Simulation summary

MnZrGeN₃ in C2 | r2SCAN meta-GGA | net magnetic moment: 0.00 μB/atom
YMnNi₄ in Cmmm | r2SCAN meta-GGA | net magnetic moment: 0.81 μB/atom
Zr3Al in Pm-3m | r2SCAN+rVV10 | net magnetic moment: 0.00 μB/atom
Ni31Ga in I4/mmm | r2SCAN meta-GGA | net magnetic moment: 0.69 μB/atom